Simulation summary

Within r²SCAN, Cr5Te2Se6 (space group No. 12) is found to have a formation energy of -0.71 eV/atom. Within r²SCAN, MgBa2S3 (space group No. 62) is found to have a formation energy of -2.17 eV/atom. PdHCl5 (space group No. 8) was studied in r2SCAN+rVV10, where its formation energy equals -0.53 eV/atom. Within r²SCAN, a configurationally random alloy of SrCaCuO3 (space group No. 71) is found to have a formation energy of -2.35 eV/atom. C54 TiSi2 was studied in MS2, where its formation energy equals -0.45 eV/atom. As measured, it has a formation enthalpy of -42.9 kcal/mol (298 K). Ni10Sn5P3 (space group P-1) was studied in r²SCAN, where its formation energy equals -0.37 eV/atom. NiV2(PO4)3 (space group P-1) was studied in r2SCAN+U, where its formation energy equals -2.38 eV/atom. Within r2SCAN+U, VAlLa2O6 (space group No. 14) is found to have a formation energy of -3.48 eV/atom. HgZn3Si4As8 (space group P2221) was studied in r²SCAN, where its formation energy equals -0.21 eV/atom. Within r²SCAN, PtRh6Co (space group No. 123) is found to have a formation energy of 0.00 eV/atom. W2ZrSSe5 (space group No. 156) was studied in MS-PBEl (remark: doubtful: it includes the strain energy of another functional's geometry), where its formation energy equals -0.54 eV/atom. Zr2RuCu (space group P4/mmm) was studied in r²SCAN, where its formation energy equals -0.39 eV/atom. Within r2SCAN+rVV10, Fr2H2Po (space group No. 15) is found to have a formation energy of -0.64 eV/atom. CuAgO2 (space group No. 166) was studied in r2SCAN+U, where its formation energy equals -0.50 eV/atom. Zn2BaO3 (space group No. 71) was studied in r2SCAN+rVV10, where its formation energy equals -2.09 eV/atom. Ta3Pt4Cu (space group Pmmm) was studied in MACE-MPA-0 (machine-learned potential), where its formation energy equals -0.51 eV/atom. Within r²SCAN, Au4W2Ta3Mg3 (space group No. 99) is found to have a formation energy of -0.35 eV/atom. Within r²SCAN, tetragonal Cr5Si3 is found to have a formation energy of -0.19 eV/atom. Experiment gives it a formation enthalpy of -270 kJ/mol. Within rev-vdW-DF2, ordered CdS0.875Se0.125 (space group No. 156) (remark: doubtful: it includes the strain energy of another functional's geometry) is found to have a formation energy of -0.67 eV/atom. MgAg2Rb3F9 (space group No. 164) was studied in r²SCAN, where its formation energy equals -2.54 eV/atom. C7H6ClNO4S (space group P-1) was studied in r2SCAN+rVV10, where its formation energy equals -0.24 eV/atom. Within PET-OMAD-S (machine-learned potential), Ga4P2SbAs (space group No. 6) (2/2 superlattice) is found to have a formation energy of -0.27 eV/atom. Zn2RhMg8 (space group No. 12) was studied in r²SCAN, where its formation energy equals -0.15 eV/atom. RhAs3 (space group Im-3) was studied in BLYP, where its formation energy equals -0.32 eV/atom. InZr2SiN5 (space group P2/c) was studied in r²SCAN, where its formation energy equals -1.26 eV/atom. Within GGA-PBEsol, Ni2PtCo2Mn3 (space group No. 42) (remark: doubtful) is found to have a formation energy of -0.03 eV/atom. C16H14IN3S2 (space group No. 1) was studied in HSE06+D3(BJ) (remark: doubtful: it includes the strain energy of another functional's geometry), where its formation energy equals 0.02 eV/atom. Within r²SCAN, Zn2Ni2La3Si4 (space group No. 71) is found to have a formation energy of -0.73 eV/atom. Ru4WSc2Lu (space group No. 123) was studied in r²SCAN, where its formation energy equals -0.50 eV/atom. Sm2PrRb3Te6 (space group No. 12) was studied in r2SCAN+rVV10, where its formation energy equals -1.67 eV/atom. B2AsSb (space group No. 160) was studied in r²SCAN, where its formation energy equals 0.17 eV/atom. Within r²SCAN, UCoP2 (space group P4/nmm) (remark: doubtful) is found to have a formation energy of -0.89 eV/atom.